Simulation summary

r2SCAN+D3(BJ) run on Sn₃PtS₆Se₂ in No. 8, at 2 GPa finished: cell volume per atom = 21.4 Å³/atom
r2SCAN run on NaCuCl₂ in No. 166 finished: crystal density = 2.50 g cm⁻³